First-principles data

compound; symmetry; method; result; observed
CaZrO3; #148; r²SCAN; "gap slope with pressure 13.0 meV/GPa; calculated gap slope with log volume -1.74 eV; calculated least direct gap slope with log volume -1.88 eV; hydrostatic bulk modulus 133 GPa"; CaZrO3 (GdFeO3-type perovskite, Pnma): bulk modulus = 154 GPa (isothermal, from high-pressure compression)
GdCuS2; #14; r²SCAN; "gap slope with pressure 4.8 meV/GPa; calculated gap slope with log volume -0.40 eV; calculated least direct gap slope with log volume -0.40 eV; log moment slope with log volume 0.01; hydrostatic bulk modulus 83.7 GPa"; -
ZnAl4As4Se; R3m; r²SCAN; "gap slope with pressure -26.2 meV/GPa; calculated gap slope with log volume 1.92 eV; calculated least direct gap slope with log volume -5.12 eV; hydrostatic bulk modulus 73.3 GPa"; -
CuSiAsS; #160; r²SCAN; "gap slope with pressure -0.2 meV/GPa; calculated gap slope with log volume 0.02 eV; calculated least direct gap slope with log volume -5.95 eV; hydrostatic bulk modulus 84.5 GPa"; -
BiCuW2O8; #2; r²SCAN; "gap slope with pressure -36.5 meV/GPa; calculated gap slope with log volume 2.92 eV; calculated least direct gap slope with log volume 1.91 eV; hydrostatic bulk modulus 79.9 GPa"; -
Pb3SnTe4; #123; r2SCAN+rVV10; "gap slope with pressure -55.8 meV/GPa; calculated gap slope with log volume 2.53 eV; calculated least direct gap slope with log volume 2.53 eV; hydrostatic bulk modulus 45.4 GPa"; -
C20H14CuN10O14S4; #2; r2SCAN+rVV10; "gap slope with pressure -73.8 meV/GPa; calculated gap slope with log volume 1.00 eV; calculated least direct gap slope with log volume 0.51 eV; hydrostatic bulk modulus 13.5 GPa"; -
C18H18N8NiO2; P-1; r2SCAN+rVV10; "gap slope with pressure -163 meV/GPa; calculated gap slope with log volume 1.84 eV; calculated least direct gap slope with log volume 1.89 eV; hydrostatic bulk modulus 11.3 GPa"; -
Ag3SbSe2S2; #5; r2SCAN+rVV10; "gap slope with pressure 54.3 meV/GPa; calculated gap slope with log volume -2.01 eV; calculated least direct gap slope with log volume -2.01 eV; hydrostatic bulk modulus 37.0 GPa"; -
C14H11O4Rb; #15; r2SCAN+rVV10; "gap slope with pressure -195 meV/GPa; calculated gap slope with log volume 2.61 eV; calculated least direct gap slope with log volume 2.67 eV; hydrostatic bulk modulus 13.4 GPa"; -
Ta2O5; #8; r²SCAN; "gap slope with pressure 22.6 meV/GPa; calculated gap slope with log volume -3.31 eV; calculated least direct gap slope with log volume -3.43 eV; hydrostatic bulk modulus 147 GPa"; -
C13H14Br2Ti; #15; r2SCAN+rVV10; "gap slope with pressure -56.4 meV/GPa; calculated gap slope with log volume 0.64 eV; calculated least direct gap slope with log volume 0.60 eV; hydrostatic bulk modulus 11.3 GPa"; -
Ni2Co3Te3O16; #8; r2SCAN+U; "gap slope with pressure 12.3 meV/GPa; calculated gap slope with log volume -1.26 eV; calculated least direct gap slope with log volume -1.16 eV; log moment slope with log volume 0.44; hydrostatic bulk modulus 102 GPa"; -
Al4GeO8; #12; r²SCAN; "gap slope with pressure 48.1 meV/GPa; calculated gap slope with log volume -8.89 eV; calculated least direct gap slope with log volume -8.96 eV; hydrostatic bulk modulus 185 GPa"; -
Ni(OH)2; P-3m1; r2SCAN+U+rVV10; "gap slope with pressure 76.6 meV/GPa; calculated gap slope with log volume -4.97 eV; calculated least direct gap slope with log volume -5.03 eV; log moment slope with log volume 0.01; hydrostatic bulk modulus 64.9 GPa"; bulk modulus = 88 GPa
BaZrWN4; #11; r²SCAN; "gap slope with pressure -10.0 meV/GPa; calculated gap slope with log volume 0.70 eV; calculated least direct gap slope with log volume 0.49 eV; hydrostatic bulk modulus 70.5 GPa"; -